At the GGA-PBEsol level, orthorhombic CdZnTe2 (space group Pmc2_1, No. 26) shows a cell volume V of 247.6 Å³ and a number of formula units Z of 2. According to r²SCAN, Ti6RuTeSe (space group P-62c) has a volume of the unit cell (18 atoms) of 305.5 Å³. According to vdW-DF-C09, CaPbMoO5 (space group Imm2) has a cell volume of 263.3 Å³ and a number of formula units Z of 2. According to r²SCAN, orthorhombic Hf2TiN4 (space group Imma, No. 74) has a cell volume (Z = 4) of 346.9 Å³.